{"formula": "tetragonal Sc2PC2", "sg": "I4/mmm, no. 139", "xc": "PET-OMAD-S (machine-learned potential)", "enthalpy of formation [eV atom⁻¹]": -0.54}